* W2Ni3Pt4 (C2/m): r²SCAN (remark: metallic, and in good metals electrons carry most of the heat) bulk over shear modulus 2.42, longitudinal sound speed 4.98 km/s, transverse sound speed 2.57 km/s, mean sound speed 2.88 km/s, Debye temperature 358 K, minimum lattice thermal conductivity 0.98 W/(m K)
* RbVO3 (Pbcm): r²SCAN bulk over shear modulus 2.15, longitudinal sound speed 3.66 km/s, transverse sound speed 1.96 km/s, mean sound speed 2.19 km/s, Debye temperature 252 K, minimum lattice thermal conductivity 0.63 W/(m K)
* CdZnSi2As4 (I-4): r²SCAN bulk over shear modulus 1.77, longitudinal sound speed 5.09 km/s, transverse sound speed 2.89 km/s, mean sound speed 3.21 km/s, Debye temperature 338 K, minimum lattice thermal conductivity 0.75 W/(m K)
* MgZnNiF6 (P-31c): r²SCAN+U bulk over shear modulus 2.27, longitudinal sound speed 6.33 km/s, transverse sound speed 3.34 km/s, mean sound speed 3.73 km/s, Debye temperature 500 K, minimum lattice thermal conductivity 1.5 W/(m K)
* Ti3Se (I-4): r²SCAN (remark: metallic, and in good metals electrons carry most of the heat) bulk over shear modulus 2.16, longitudinal sound speed 6.22 km/s, transverse sound speed 3.33 km/s, mean sound speed 3.71 km/s, Debye temperature 437 K, minimum lattice thermal conductivity 1.1 W/(m K)
* Zr5Mn4Zn (P4/mmm): r²SCAN (remark: metallic, and in good metals electrons carry most of the heat) bulk over shear modulus 1.79, longitudinal sound speed 4.88 km/s, transverse sound speed 2.76 km/s, mean sound speed 3.07 km/s, Debye temperature 344 K, minimum lattice thermal conductivity 0.82 W/(m K)
* CuCrSbO6 (P42nm): r²SCAN+U bulk over shear modulus 2.42, longitudinal sound speed 7.46 km/s, transverse sound speed 3.85 km/s, mean sound speed 4.31 km/s, Debye temperature 591 K, minimum lattice thermal conductivity 1.8 W/(m K)
* Mg2Pt4Si3 (Cmce): r²SCAN (remark: metallic, and in good metals electrons carry most of the heat) bulk over shear modulus 3.64, longitudinal sound speed 4.60 km/s, transverse sound speed 2.06 km/s, mean sound speed 2.33 km/s, Debye temperature 277 K, minimum lattice thermal conductivity 0.78 W/(m K)
* Ba3FeO5 (Pnma): r²SCAN+U bulk over shear modulus 2.27, longitudinal sound speed 4.27 km/s, transverse sound speed 2.25 km/s, mean sound speed 2.52 km/s, Debye temperature 288 K, minimum lattice thermal conductivity 0.72 W/(m K)
* SrRu2Al10 (Cmcm): r²SCAN (remark: metallic, and in good metals electrons carry most of the heat) bulk over shear modulus 1.55, longitudinal sound speed 6.94 km/s, transverse sound speed 4.09 km/s, mean sound speed 4.53 km/s, Debye temperature 529 K, minimum lattice thermal conductivity 1.3 W/(m K)
* Ba3Bi4O (P21/c): r²SCAN+rVV10 bulk over shear modulus 2.58, longitudinal sound speed 2.46 km/s, transverse sound speed 1.24 km/s, mean sound speed 1.39 km/s, Debye temperature 126 K, minimum lattice thermal conductivity 0.25 W/(m K)
* Sc6Ge2SiS3 (C2/m): r²SCAN (remark: metallic, and in good metals electrons carry most of the heat) bulk over shear modulus 1.69, longitudinal sound speed 6.31 km/s, transverse sound speed 3.62 km/s, mean sound speed 4.02 km/s, Debye temperature 446 K, minimum lattice thermal conductivity 1.0 W/(m K)